Computed values

| Compound | Symmetry | System | Theory | Result | measured |
|---|---|---|---|---|---|
| rhombohedral Bi8Te3 | R-3m, #166 | at 8 GPa | hybrid DFT (HSE06) | calculated electronic band gap 0.00 eV | - |
| monoclinic C5H14AsNO4 | P21, #4 | - | r²SCAN+rVV10 | H–O nearest-neighbor distance 1.01 Å; H–N nearest-neighbor distance 1.04 Å; C–H nearest-neighbor distance 1.09 Å; As–O nearest-neighbor distance 1.65 Å | - |
| tetragonal AgCa2Y | P4mm, #99 | - | DFT (r2SCAN) | electric field gradient Vzz at Y 1.32 ×10²¹ V/m²; EFG asymmetry parameter η at the Y site 0.00; electric field gradient Vzz at Ag 0.47 ×10²¹ V/m²; EFG asymmetry parameter η at the Ag site 0.00 | - |
| Ga2S3 | Cmc21 | - | r²SCAN+rVV10 | high-frequency edge of the phonon DOS 430 cm-1; highest zone-center longitudinal optical phonon frequency 430 cm-1; mean phonon frequency 223 cm-1; Debye temp. (from avg. phonon frequency) 427 K; largest gap in the phonon spectrum 25 cm-1; zero-point energy correction 41.4 meV atom⁻¹ | Ga2S3 (γ, F-43m): zone-centre LO phonon 10.8 THz (298 K, infrared reflectivity) |